r2SCAN gives BaCuP (space group P-6m2) (at 300 K) a percentage ratio of third-order to harmonic forces under classical thermal sampling of 20, a four-phonon share of heat-carrying phonon scattering in per cent of 6 and a coherences' conductivity κC as a percentage of total lattice thermal conductivity of 1. r2SCAN predicts that cubic cadmium difluoride (T = 300 K) has a percentage ratio of third-order to harmonic forces under classical thermal sampling of 22, a four-phonon share of heat-carrying phonon scattering in per cent of 9 and a coherences' conductivity κC as a percentage of total lattice thermal conductivity of 9. r2SCAN predicts that Sc3ZrO6 (space group P2_1/m, no. 11) (T = 300 K) has a percentage ratio of third-order to harmonic forces under classical thermal sampling of 14, a four-phonon share of heat-carrying phonon scattering in per cent of 3 and a coherences' conductivity κC as a percentage of total lattice thermal conductivity of 6. r2SCAN gives Ca2AlTiSi2O9F (space group P1, no. 1) (T = 600 K) a percentage ratio of third-order to harmonic forces under classical thermal sampling of 19, a four-phonon share of heat-carrying phonon scattering in per cent of 20 and a coherences' conductivity κC as a percentage of total lattice thermal conductivity of 41. r2SCAN gives C49 titanium disilicide (T = 300 K) a percentage ratio of third-order to harmonic forces under classical thermal sampling of 14, a four-phonon share of heat-carrying phonon scattering in per cent of 9 and a coherences' conductivity κC as a percentage of total lattice thermal conductivity of 1. r2SCAN gives germanium(IV) oxide (GeO2) (space group Pna2_1, no. 33) (T = 300 K) a percentage ratio of third-order to harmonic forces under classical thermal sampling of 15, a four-phonon share of heat-carrying phonon scattering in per cent of 36 and a coherences' conductivity κC as a percentage of total lattice thermal conductivity of 4. r2SCAN gives Sr2Re6S11 (space group R-3c, no. 167) (T = 300 K) a percentage ratio of third-order to harmonic forces under classical thermal sampling of 12, a four-phonon share of heat-carrying phonon scattering in per cent of 13 and a coherences' conductivity κC as a percentage of total lattice thermal conductivity of 7. r2SCAN gives MgZn2F6 (space group P4_2/mnm, no. 136) (T = 300 K) a percentage ratio of third-order to harmonic forces under classical thermal sampling of 22, a four-phonon share of heat-carrying phonon scattering in per cent of 9 and a coherences' conductivity κC as a percentage of total lattice thermal conductivity of 9. r2SCAN predicts that BaY2MgO5 (space group Immm, no. 71) (T = 300 K) has a percentage ratio of third-order to harmonic forces under classical thermal sampling of 12, a four-phonon share of heat-carrying phonon scattering in per cent of 11 and a coherences' conductivity κC as a percentage of total lattice thermal conductivity of 13. r2SCAN gives Mo5Ge3 (space group I4/mcm, no. 140) (T = 600 K) a percentage ratio of third-order to harmonic forces under classical thermal sampling of 19, a four-phonon share of heat-carrying phonon scattering in per cent of 10 and a coherences' conductivity κC as a percentage of total lattice thermal conductivity of 11. r2SCAN gives Ca4RuO6 (space group R-3c) (at 300 K) a percentage ratio of third-order to harmonic forces under classical thermal sampling of 15, a four-phonon share of heat-carrying phonon scattering in per cent of 7 and a coherences' conductivity κC as a percentage of total lattice thermal conductivity of 12. r2SCAN gives Mg6SeS5 (space group C2/m, no. 12) (T = 300 K) a percentage ratio of third-order to harmonic forces under classical thermal sampling of 19 and a four-phonon share of heat-carrying phonon scattering in per cent of 10.